crystal; space group; theory; Im ε_inter at ħω = 0.5 eV; Im ε_inter at ħω = 0.75 eV; Im ε_inter at ħω = 1 eV; Im ε_inter at ħω = 1.25 eV; Im ε_inter at ħω = 1.5 eV; Im ε_inter at ħω = 2 eV
Bi₆O₁₂Ta; R-3, #148; r²SCAN; 4.5; 1.9; 1.6; 1.7; 1.3; 0.47